Calculated properties

r2SCAN run on FeAl3 (P4_2/mnm, No. 136) finished: highest polar longitudinal optical phonon frequency = 472 1/cm
PBEsol, at the ground state's structure run on monoclinic La2SiO5 finished: estimated depth of the Ce³⁺ 5d level below the conduction band edge = 0.43 eV
v2-sregTM run on Hf2MnIn (P4/mmm, No. 123), (110) surface, film 8.9 angstroms in thickness finished: workfunction = 4.46 eV
r2SCAN run on Ba2Zr2AsP (Imma, No. 74) finished: ΔHf = -1.03 eV per atom
r2SCAN run on K2Sc2HfS6 (C2/m, No. 12) finished: energy above the convex hull = 0.0 meV per atom, cohesive energy Ec = 5.09 eV per atom, density ρ = 3.30 g/cc, ΔHf (incl. SOC) = -2.010 eV per atom
r2SCAN+rVV10 run on C10H13N3O (P-1, No. 2) finished: H–N nearest-neighbor distance = 1.02 Å, C–H nearest-neighbor distance = 1.09 Å, C–N nearest-neighbor distance = 1.16 Å, C–O nearest-neighbor distance = 1.35 Å, nearest-neighbour spacing d(C–C) = 1.39 Å
r2SCAN+U run on CuPtTaO6 (P42nm) finished: cell volume per atom = 10.9 Å³ per atom
r2SCAN run on CdGa4P4S (R3m, No. 160), 300 K finished: lattice thermal conductivity = 23 W/m·K, κL (isotopically pure) = 24 W/m·K, lattice contribution to the thermal conductivity with 100 nm grains = 9.7 W/m·K, lattice component of thermal diffusivity = 13 mm²/s, constant-volume volumetric heat capacity ρc_v = 1.73 MJ/(m³ K), heat-capacity-weighted anharmonic linewidth-to-frequency ratio in percent = 0.65
r2SCAN run on AlSiTe (R-3m, No. 166) finished: clamped-ion permittivity ε∞ computed with the r2SCAN functional = 7.80
r2SCAN+SOC run on TiNbPt6 (P4/mmm) finished: Nb orbital magnetic moment (spin quantization axis along c) = -0.012 Bohr magnetons
r2SCAN+rVV10 with HSE06 band edges run on Ba2TeSe2 (I4/mmm, No. 139), point defect Sb_Se, at the allowed chemical potentials that minimize its formation energy (remark: further charges may be stable) finished: formation energy for EF in the middle of the band gap = 2.69 eV
LDA run on YSF (Pnma), -3% biaxial strain in the (001) plane finished: calculated Eg = 2.79 eV